Simulation summary

Compound, Space group, System, measured, Functional, Remark, Result
SrAg3F6, Cmmm, -, -, r2SCAN, -, mean Bader basin volume (Ag) 21.0 Å³; mean Bader basin volume (Sr) 16.5 Å³; mean Bader basin volume (F) 14.8 Å³
Co5Ga4Al, P4/mmm, "(101) surface, 11.1 Å film", -, PBEsol, -, surface energy 2.6 J/m²
sodium potassium sulfide NaKS, "P4/nmm, no. 129", -, -, HSE06, -, volume 28 Å³ per atom
intermetallic NiPd2Al3, "P4/mmm, no. 123", -, -, r2SCAN, -, formation energy -0.8 eV per atom
barium bismuth antimonide Ba2BiSb2, "Immm, no. 71", -, -, r²SCAN+rVV10, -, highest mode slope 6.8 cm-1/GPa; highest mode Gruneisen parameter 2.10; least Gruneisen parameter of modes from 50 cm-1 -1.4; bulk modulus 40 GPa
yttrium chromium sulfide YCr6S8, "R-3, no. 148", -, -, r2SCAN, -, bulk modulus 69 GPa
Cu2HgGeTeS2Se, "Cm, no. 8", -, -, LDA, doubtful: it includes the strain energy of another functional's geometry, formation energy -0.2 eV per atom
bixbyite-type terbium sesquioxide, -, -, band gap = 3.8 eV, HSE06, 4f levels left out, calculated band gap 5.4 eV
RbCa2BO3Br2, "R32, no. 155", -, -, r2SCAN, -, formation energy -2.7 eV per atom
rubidium potassium silver bromide RbKAgBr3, "P21/m, no. 11", -, -, r²SCAN+rVV10, -, electron mass (along b) 0.43 m_e; electron mass (at 4° from c) 0.68 m_e; electron mass (at 4° from the normal to the bc plane) 0.93 m_e
niobium telluride Nb2Te, "C2/m, no. 12", -, -, r2SCAN, -, formation energy -0.3 eV per atom
ZnCr2O7 (zinc dichromate), "P21, no. 4", -, -, r2SCAN, -, electron Frohlich coupling 7.10; hole Frohlich coupling 6.21; mean longitudinal polar phonon 41 meV
Y4RhTe2Se, "P2/m, no. 10", -, -, r²SCAN+rVV10, -, shear modulus 35.1 GPa; Young's modulus 89.7 GPa; Poisson ratio 0.28; density 6.18 g/cm³; hydrostatic bulk modulus 67.5 GPa; universal anisotropy index 0.72
niobium tungsten boride Nb2WB2, "P4/mbm, no. 127", -, -, r2SCAN, -, unscreened plasma energy of free electrons 3.55 eV; least unscreened plasma energy over polarisations 3.26 eV; lowest plasmon 23.21 eV; sunlight absorbed by an opaque piece 42 %; daylight through a 10 nm film 20 %; width of hyperbolic range 0.00 eV
magnesium cadmium tin selenide MgCd2Sn2Se5, "R-3m, no. 166", -, -, HSE06, -, formation energy -0.7 eV per atom
sodium aluminum oxide Na3AlO3, "P21/c, no. 14", -, -, r2SCAN, -, electron mass (at 16° from [10−1]) 0.41 m_e; electron mass (at 8° from [101]) 0.44 m_e; electron mass (along b) 0.45 m_e